DFT results

According to HSE06, TiVCr2N4 in Pmmm (remark: doubtful; another spin order may be lower) has a magnetic moment of 3.67 μB/formula unit.
At the HSE06 level, Rb2HgSnTe4 in I-42m shows a net moment of 0.00 μB/formula unit.
According to r2SCAN, CaMg7Zn56O64 in Cm has a net magnetic moment of 0.00 μB per formula unit.
According to r2SCAN, CsCu4P2 in R-3m has a M_tot per f.u. of 0.00 μB.
At the r2SCAN level, VNi2P2 in P-3m1 shows a net magnetic moment of 0.00 μB per formula unit.
According to r2SCAN, Y3Fe13B2 in P6/mmm has a magnetic moment per formula unit of 28.53 μB.
According to r2SCAN, CsRbAgF4 in Cmcm has a magnetic moment per formula unit of 1.00 μB.
At the HSE06 level, Zn2GaPN4 in I-42m shows a total magnetic moment of 0.00 μB per formula unit.
At the PBE level, HfZrMn2Si2 in P-62m (remark: another spin order may be lower) shows a M_tot per f.u. of 3.34 μB.
At the r²SCAN+rVV10 level, HfW17Se36 in P-6m2 shows a magnetic moment per formula unit of 0.00 μB.
According to PBE, CsAgCu2Se2 in C2/m has a magnetic moment per formula unit of 0.00 μB.
At the r2SCAN level, TiO in P-62m shows a total magnetic moment of 0.00 μB per formula unit.
At the r²SCAN+rVV10 level, Ba3Pb2O3 in P4/nmm shows a net magnetic moment of 0.00 μB per formula unit.
At the HSE06 level, Y2ScN3 in P-3m1 shows a net moment of 0.00 μB/formula unit.
According to TM, MgMnAu2 in Fm-3m has a total spin moment of 4.12 μB per formula unit.
According to optB86b-vdW, VTaO4 in I41md has a net magnetic moment of 2.00 μB/formula unit.
At the HSE06 level, LaErLi2Si2 in P-3m1 (remark: another spin order may be lower) shows a magnetic moment per formula unit of 3.03 μB.
According to r2SCAN, YNb4TcRu4 in R-3m has a total magnetic moment per formula unit of 0.00 μB.
According to PBE, FeNiGe in Pnma has a net moment of 0.00 μB/formula unit.
At the PBEsol level, VPdGe in Pnma shows a total spin moment of 0.00 μB per formula unit.
According to r2SCAN, Ti3GeO in Cmcm has a magnetic moment per formula unit of 0.00 μB.
At the r2SCAN level, Zr4Al3 in P6/mmm shows a total magnetic moment of 0.00 μB/formula unit.
According to PBE, Ba2HoBiO6 in Fm-3m (remark: 4f moments left out) has a total spin moment of 0.00 μB/formula unit.
According to revPBE+D3, monoclinic WO2 in P21/c has a total spin moment per formula unit of 0.00 μB.
According to PBEsol, Zr2Au3 in P4/nmm has a magnetic moment per formula unit of 0.00 μB.
According to SOGGA, MnPt2Zn8 in Immm (remark: not the ground state) has a net moment of 3.04 μB/formula unit.
At the r2SCAN level, Ni2Pd5Te in C2/m (remark: the magnetic order is undecided) shows a magnetic moment of 0.00 μB/formula unit.
At the r²SCAN+D4 level, PtGaTe3Cl in P-3m1 shows a net magnetic moment of 0.00 μB/formula unit.
At the r2SCAN level, Co5AgCu in I4mm (remark: another spin order may be lower) shows a net moment per formula unit of 9.02 μB.
At the r2SCAN level, Sc3SbSe2 in R-3m shows a total spin moment per formula unit of 0.00 μB.
At the LAK level, InTiAl2Sb4 in I-4 (remark: another spin order may be lower) shows a net moment per formula unit of 1.00 μB.
At the PBEsol level, RhCo in R-3m (remark: another spin order may be lower) shows a magnetic moment of 2.16 μB per formula unit.